DFT results

Task: estimate the r2SCAN+rVV10 with HSE06 band edges result for CdTe(110) deposited on Ba2CaWO6(112).
Answer: valence offset (film less substrate) 2.52 eV and conduction offset (film less substrate) -0.43 eV

Task: estimate the DFT (r2SCAN) result for Cd1 Cu1 Dy1 in P-62m.
Answer: energy of formation -0.33 eV per atom